Calculations on Ba₂ScO₃Cl (space group P4/nmm, #129) with r²SCAN yield an energy above the ground-state hull of 0.0 meV/atom, an energy of cohesion of 5.87 eV/atom and a density of 5.10 g/cm³.

With r²SCAN, we obtain for Ni3Sn-type LaAl₃ (space group P6₃/mmc, #194) a plasma frequency along the a axis of 2.7 eV and a c-axis plasma frequency of 4.8 eV.

With r²SCAN with HSE06 band edges, we obtain for W substituting for Sb in LaPdSbO₆ (space group P312, #149) a (-/0) acceptor level above the valence band of 3.00 eV and a (-/0) acceptor level below the conduction band of 0.55 eV.

Calculations on Pd₂Ga on Ge(110) with r²SCAN yield an interfacial energy γ of 0.56 J m-2.

With r²SCAN, we obtain for Rh₆InGa₅ (space group Cmmm, #65) a spectral reflectance R(λ) at 450 nm of 47 %, a spectral reflectance R(λ) at 550 nm of 47 %, a spectral reflectance R(λ) at 633 nm of 43 % and a spectral reflectance R(λ) at 650 nm of 43 %.

With GGA-PBEsol, we obtain for YNiBC (space group P4/nmm, #129) a bulk modulus B0 of 173 GPa.

Calculations on SrTe2F10 (space group C2/c) with r²SCAN+rVV10 yield an energy above the ground-state hull of 0.0 meV/atom, an energy of cohesion of 3.99 eV/atom, a density of 4.94 g/cm³ and a ΔEf with SOC of -2.762 eV/atom.

With r²SCAN+rVV10 with HSE06 band edges, we obtain for Co substituting for Dy in KDyS₂ (space group R3̄m, #166) (remark: further charges may be stable) a ZPL energy for electron capture by the +1 charge state of 2.54 eV, a relaxation energy for electron capture in charge state +1 of 0.36 eV, a mean energy of the phonons coupled to electron capture by a center of charge +1 of 28 meV, a HR factor S, lower limit (e⁻ capture, charge state +1) of 12.8, a classical electron capture barrier ΔEb (initial charge +1) of 3.24 eV and a peak emission energy Eem for electron capture at charge +1 (if radiative) of 2.17 eV.

With r²SCAN, we obtain for triclinic CuWO₄ (+2.4% biaxial strain in the (001) plane) a density of electronic states g(E) within roughly 0.4 eV on either side of the Fermi level of 0.357 states/eV per atom, an elastic strain energy of 8.106 meV/atom and a mean in-plane stress (negative in compression) of 4.893 GPa.

Calculations on Tl₂LaYSe₄ (space group P2/m, #10) with r²SCAN+rVV10 yield a cell volume per atom of 30.1 Å³/atom.

Calculations on NaNpO₂(OH)₂ (space group P2₁2₁2₁, #19) with r²SCAN yield a K/μ of 1.98, a longitudinal sound velocity of 3.92 km s⁻¹, a transverse wave speed cT of 2.15 km s⁻¹, an average sound speed v_avg of 2.40 km s⁻¹, a Debye temperature of 319 K and a minimum lattice thermal conductivity of 0.91 W/m-K.

Calculations on Cs₃Rb(TeO₃)₂ (space group P3̄m1, #164) with r²SCAN+rVV10 yield a principal component of the electric field gradient at the oxygen site of 10.5 ×10²¹ V/m², an electric field gradient asymmetry η at the oxygen nucleus of 0.18, a magnitude of CQ(O) of 6.50 MHz and a max. NQR freq. (O) of 1.94 MHz.

Calculations on AuCrO₂ (space group Cmcm, #63) with MACE-MPA-0 (machine-learned potential) yield a Debye temperature derived from elastic moduli of 339.0 K.

Calculations on Cs2Cu3CoF10 (space group P-1) with r²SCAN+U yield an effective density of states at the valence band edge at 300 K of 3.8e+20 per cm³, a ΔE to next VB (same spin) of 0.54 eV and a depth of the opposite-spin valence-band top below the VBM of 0.24 eV.

Calculations on Mg₅VCl₁₂ (space group C2/m, #12) with r²SCAN+U+rVV10 shifted to the HSE06 gap yield a refractive index n (λ → ∞) of 1.71, a high-frequency dielectric constant of 2.94, an index of refraction at 589 nm of 1.73, a long-wavelength refractive-index anisotropy of 0.030, a birefringence Δn at 589 nm of 0.032 and a νd of 54.

With r²SCAN, we obtain for GeIrTe (space group P2₁/c, #14) an elastic modulus c11 of 235 GPa, an elastic modulus c12 of 69.8 GPa, an elastic modulus c13 of 72.8 GPa, an elastic modulus c22 of 305 GPa, an elastic modulus c23 of 70.3 GPa and an elastic modulus c33 of 248 GPa.

Calculations on CsKMg₂Bi₂ (space group P4mm, #99) with r²SCAN+rVV10 yield an energy above the ground-state hull of 13 meV/atom, an energy of cohesion of 2.36 eV/atom, a density of 4.92 g/cm³ and a ΔEf with SOC of -0.599 eV/atom.

Calculations on a Zn antisite on the Se site in MgZnSe₂ (space group R3m, #160) (site 3a at 0 0 0.13, in the growth that favours it most) with r²SCAN+rVV10 with HSE06 band edges yield a defect formation energy E^f for a mid-gap Fermi level of 2.58 eV.

Calculations on Pb₂Se₅ (space group P1, #1) with r²SCAN + spin-orbit coupling (remark: The undoped crystal's own electrons and holes change the coefficient by 10 μV/K or more up to 10¹⁸ per cm³ at 300 K, up to 10¹⁹ at 600 K and up to 10²⁰ at 900 K, and the second set's often at heavier doping and lower temperature too. Those values, of which some even have their sign reversed, hang on the gap, and on giving electrons and holes the same relaxation time. r2SCAN usually makes a gap too narrow. HSE06 gives these bands a gap of 0.59 eV) yield a S_undoped(300 K) with DOS scattering of 3 μV K⁻¹, a S_undoped(600 K) with DOS scattering of -24 μV K⁻¹ and a S_undoped(900 K) with DOS scattering of -85 μV K⁻¹.

With r²SCAN, we obtain for Na5UO5 (space group C2/m) (temperature: 300) (remark: without scattering by spins) a highest principal lattice thermal conductivity (LTC) at 300 K from an r2SCAN phonon BTE calculation of 3.33 W/m-K, a direction-averaged phonon thermal conductivity of the isotopically pure crystal at 300 K from the Boltzmann transport equation with r2SCAN of 2.81 W/m-K, a phononic thermal conductivity κph parallel to the crystallographic a axis at 300 K from the BTE at the r2SCAN level of 3.16 W/m-K, a κL along b at 300 K (r2SCAN, phonon BTE) of 2.65 W/m-K and a κph ∥ c (300 K, BTE, r2SCAN) of 2.46 W/m-K.

With HSE, we obtain for Cs₂SiSeS₂ (space group C2/m, #12) a theoretical Eg^dir of 3.87 eV and a theoretical band gap with SOC of 3.75 eV.

Calculations on Pa2PN5 (space group C2/c) with r²SCAN yield a ⟨q_Bader⟩(Pa) of 2.72 e, a ⟨q_Bader⟩(P) of 3.57 e and a ⟨q_Bader⟩(N) of -1.80 e.

With HSE, we obtain for the (001) surface plane of AgTiF₆ (space group P1̄, #2) (top layer a half layer of Ag, then 2 F, from the bulk band edges) an E_vac − E_CBM of 7.77 eV.

With r²SCAN, we obtain for Mn₂CoAl (space group F4̄3m, #216) a cell volume per atom of 12.4 Å³/atom.

With SevenNet-0 (machine-learned potential), we obtain for Mg3HgSe4 (space group Cmmm) a G_Hill of 19.92 GPa, a Young's modulus (Voigt–Reuss–Hill average) of 53.94 GPa, a ν_VRH of 0.354, a longitudinal sound speed in the polycrystalline material of 3.978 km s⁻¹, a polycrystalline transverse sound velocity of 1.893 km s⁻¹ and a Debye temperature derived from elastic moduli of 226.2 K.

With r²SCAN, we obtain for ScTiIr₂ (space group P4/mmm, #123) an interband ε2 averaged over 800–2500 nm of 27.

Calculations on BeZn₃Te₄ (space group P4̄3m, #215) (-1.5% biaxial strain in the (001) plane) with CAM-B3LYP yield a theoretical lowest direct bandgap of 5.170 eV.

Calculations on N substituting for O in brownmillerite Ca₂Al₂O₅ (site 8c at 0.14 0.06 0.48) with r²SCAN with HSE06 band edges (remark: further charges may be stable) yield a ZPL energy for electron capture by the 0 charge state of 3.28 eV, a relaxation energy for electron capture in charge state 0 of 1.25 eV, a mean energy of the phonons coupled to electron capture by a center of charge 0 of 69 meV, a HR factor S, lower limit (e⁻ capture, charge state 0) of 18.2 and a peak emission energy Eem for electron capture at charge 0 (if radiative) of 2.02 eV.

Calculations on electrons in the conduction band of Cu₂Al₂TeSe₃ (space group C2, #5) with r²SCAN + spin-orbit coupling yield a (S²σ/τ)_max at T = 600 K subject to abs(S) ≥ 100 μV/K of 4.3 ×10¹⁰ W/(m K² s) and a (S²σ/τ)_max at T = 900 K subject to abs(S) ≥ 100 μV/K of 8.6 ×10¹⁰ W/(m K² s).

With r²SCAN, we obtain for BaIn₂ (space group Imma, #74) a phonon energy at 50% accumulation of the 77 K electrical resistivity of 9.0 meV.

With r²SCAN, we obtain for Sc4IrAl3 (space group Pmmm) an interband contribution to ε2 at 0.5 eV of 22, an interband contribution to ε2 at 0.75 eV of 24, an interband contribution to ε2 at 1 eV of 22, an interband contribution to ε2 at 1.25 eV of 28, an interband contribution to ε2 at 1.5 eV of 33 and an interband contribution to ε2 at 2 eV of 27.

Measurements on V2O5 (Pmmn) find a refractive index of 2.42 and an electronic permittivity of 4. With r²SCAN+rVV10 shifted to the HSE06 gap, we obtain for β-V₂O₅ a refractive index n (λ → ∞) of 2.46, a high-frequency dielectric constant of 6.06, an index of refraction at 589 nm of 2.62, a long-wavelength refractive-index anisotropy of 0.260, a birefringence Δn at 589 nm of 0.316 and a νd of 12.